According to r2SCAN+rVV10, PtSe2O5 (C2/c) (at 600 K) has an a-axis phonon thermal conductivity κ$_{ph}$ of 1.2 W m⁻¹ K⁻¹, a κ$_{L}$ along b of 1.7 W m⁻¹ K⁻¹ and a κ$_{lat}$ (c axis) of 2.5 W m⁻¹ K⁻¹.

At the r2SCAN level, TiSr$_{3}$Ge$_{2}$O$_{9}$ (P$\bar{3}$m1, trigonal) (at 600 K) shows a lattice thermal conductivity (k$_{L}$) of 4.5 W m⁻¹ K⁻¹, a k$_{L}$ (no isotope scattering) of 4.5 W m⁻¹ K⁻¹, a lattice contribution to the thermal conductivity with 100 nm grains of 4.0 W m⁻¹ K⁻¹, a phonon thermal diffusivity of 1.3 mm²/s, a constant-volume heat capacity of 3.43 MJ/(m³ K) and a heat-capacity-weighted mean anharmonic linewidth relative to frequency (%) of 5.9.

According to r2SCAN+rVV10, ordered In$_{0.25}$Al$_{0.75}$Sb (P$\bar{4}$3m, cubic) (at 600 K) has a lattice thermal conductivity (k$_{L}$) of 8.8 W m⁻¹ K⁻¹, a k$_{L}$ (no isotope scattering) of 8.9 W m⁻¹ K⁻¹, a lattice contribution to the thermal conductivity with 100 nm grains of 4.3 W m⁻¹ K⁻¹, a phonon thermal diffusivity of 6.6 mm²/s, a constant-volume heat capacity of 1.33 MJ/(m³ K) and a heat-capacity-weighted mean anharmonic linewidth relative to frequency (%) of 1.0.

At the r2SCAN+U level, Bi2FeTiO6 (P1) (at 300 K) shows a lattice thermal conductivity (k$_{L}$) of 2.2 W m⁻¹ K⁻¹, a k$_{L}$ (no isotope scattering) of 2.2 W m⁻¹ K⁻¹, a lattice contribution to the thermal conductivity with 100 nm grains of 1.8 W m⁻¹ K⁻¹, a phonon thermal diffusivity of 0.83 mm²/s, a constant-volume heat capacity of 2.64 MJ/(m³ K) and a heat-capacity-weighted mean anharmonic linewidth relative to frequency (%) of 5.9.

According to r2SCAN, Ga$_{2}$Sr$_{2}$O$_{5}$ (Pbca, orthorhombic) (at 600 K) has a lattice thermal conductivity (k$_{L}$) of 1.5 W m⁻¹ K⁻¹, a k$_{L}$ (no isotope scattering) of 1.5 W m⁻¹ K⁻¹, a lattice contribution to the thermal conductivity with 100 nm grains of 1.3 W m⁻¹ K⁻¹, a phonon thermal diffusivity of 0.54 mm²/s, a constant-volume heat capacity of 2.71 MJ/(m³ K) and a heat-capacity-weighted mean anharmonic linewidth relative to frequency (%) of 7.0.

According to r2SCAN, WCuO$_{3}$F$_{2}$ (P2$_{1}$/m, monoclinic) (at 600 K) has a lattice thermal conductivity (k$_{L}$) of 2.1 W m⁻¹ K⁻¹, a k$_{L}$ (no isotope scattering) of 2.1 W m⁻¹ K⁻¹, a lattice contribution to the thermal conductivity with 100 nm grains of 2.0 W m⁻¹ K⁻¹, a phonon thermal diffusivity of 0.70 mm²/s, a constant-volume heat capacity of 3.01 MJ/(m³ K) and a heat-capacity-weighted mean anharmonic linewidth relative to frequency (%) of 7.6.

According to r2SCAN+U, NiTeO$_{4}$ (P2$_{1}$/c, monoclinic) (at 600 K) has an a-axis phonon thermal conductivity κ$_{ph}$ of 7.3 W m⁻¹ K⁻¹, a κ$_{L}$ along b of 7.7 W m⁻¹ K⁻¹ and a κ$_{lat}$ (c axis) of 11 W m⁻¹ K⁻¹.

At the r2SCAN level, Ta$_{2}$La$_{2}$BaN$_{6}$ (I4/mmm, tetragonal) (at 300 K) shows a lattice thermal conductivity (k$_{L}$) of 5.4 W m⁻¹ K⁻¹, a k$_{L}$ (no isotope scattering) of 5.4 W m⁻¹ K⁻¹, a lattice contribution to the thermal conductivity with 100 nm grains of 4.3 W m⁻¹ K⁻¹, a phonon thermal diffusivity of 2.6 mm²/s, a constant-volume heat capacity of 2.09 MJ/(m³ K) and a heat-capacity-weighted mean anharmonic linewidth relative to frequency (%) of 3.0.

According to r2SCAN+U, CrCoO$_{4}$ (Cmcm, orthorhombic) (at 300 K) has a lattice thermal conductivity (k$_{L}$) of 8.5 W m⁻¹ K⁻¹, a k$_{L}$ (no isotope scattering) of 8.6 W m⁻¹ K⁻¹, a lattice contribution to the thermal conductivity with 100 nm grains of 5.8 W m⁻¹ K⁻¹, a phonon thermal diffusivity of 3.4 mm²/s, a constant-volume heat capacity of 2.54 MJ/(m³ K) and a heat-capacity-weighted mean anharmonic linewidth relative to frequency (%) of 1.8.

According to r2SCAN, Tm$_{2}$CaS$_{4}$ (Pnma, orthorhombic) (at 600 K) has an a-axis phonon thermal conductivity κ$_{ph}$ of 1.6 W m⁻¹ K⁻¹, a κ$_{L}$ along b of 2.6 W m⁻¹ K⁻¹ and a κ$_{lat}$ (c axis) of 1.4 W m⁻¹ K⁻¹.

According to r2SCAN, V$_{2}$ZnSrO$_{7}$ (P2$_{1}$/c, monoclinic) (at 300 K) has an a-axis phonon thermal conductivity κ$_{ph}$ of 1.8 W m⁻¹ K⁻¹, a κ$_{L}$ along b of 2.5 W m⁻¹ K⁻¹ and a κ$_{lat}$ (c axis) of 1.8 W m⁻¹ K⁻¹.

According to r2SCAN, ZnCu$_{2}$O$_{4}$ (I4$_{1}$/amd, tetragonal) (at 600 K) has a lattice thermal conductivity (k$_{L}$) of 11 W m⁻¹ K⁻¹, a k$_{L}$ (no isotope scattering) of 12 W m⁻¹ K⁻¹, a lattice contribution to the thermal conductivity with 100 nm grains of 8.8 W m⁻¹ K⁻¹, a phonon thermal diffusivity of 3.3 mm²/s, a constant-volume heat capacity of 3.49 MJ/(m³ K) and a heat-capacity-weighted mean anharmonic linewidth relative to frequency (%) of 2.9.

According to r2SCAN+rVV10, chalcopyrite ZnGeSb$_{2}$ (at 300 K) has a lattice thermal conductivity (k$_{L}$) of 17 W m⁻¹ K⁻¹, a k$_{L}$ (no isotope scattering) of 17 W m⁻¹ K⁻¹, a lattice contribution to the thermal conductivity with 100 nm grains of 6.3 W m⁻¹ K⁻¹, a phonon thermal diffusivity of 12 mm²/s, a constant-volume heat capacity of 1.41 MJ/(m³ K) and a heat-capacity-weighted mean anharmonic linewidth relative to frequency (%) of 0.63.

According to r2SCAN+rVV10, Hf$_{2}$La$_{2}$O$_{5}$Te$_{2}$ (I4/mmm, tetragonal) (at 600 K) has a lattice thermal conductivity (k$_{L}$) of 3.5 W m⁻¹ K⁻¹, a k$_{L}$ (no isotope scattering) of 3.5 W m⁻¹ K⁻¹, a lattice contribution to the thermal conductivity with 100 nm grains of 2.7 W m⁻¹ K⁻¹, a phonon thermal diffusivity of 1.8 mm²/s, a constant-volume heat capacity of 1.95 MJ/(m³ K) and a heat-capacity-weighted mean anharmonic linewidth relative to frequency (%) of 4.9.

According to r2SCAN, Cr$_{2}$ZnSe$_{2}$S$_{2}$ (F$\bar{4}$3m, cubic) (at 300 K) has a lattice thermal conductivity (k$_{L}$) of 13 W m⁻¹ K⁻¹, a k$_{L}$ (no isotope scattering) of 14 W m⁻¹ K⁻¹, a lattice contribution to the thermal conductivity with 100 nm grains of 5.0 W m⁻¹ K⁻¹, a phonon thermal diffusivity of 6.9 mm²/s, a constant-volume heat capacity of 1.95 MJ/(m³ K) and a heat-capacity-weighted mean anharmonic linewidth relative to frequency (%) of 0.72.

According to r2SCAN, ZrCu$_{2}$Sr$_{2}$Se$_{5}$ (C2/m, monoclinic) (at 300 K) has a lattice thermal conductivity (k$_{L}$) of 1.1 W m⁻¹ K⁻¹, a k$_{L}$ (no isotope scattering) of 1.1 W m⁻¹ K⁻¹, a lattice contribution to the thermal conductivity with 100 nm grains of 0.98 W m⁻¹ K⁻¹, a phonon thermal diffusivity of 0.67 mm²/s, a constant-volume heat capacity of 1.70 MJ/(m³ K) and a heat-capacity-weighted mean anharmonic linewidth relative to frequency (%) of 5.1.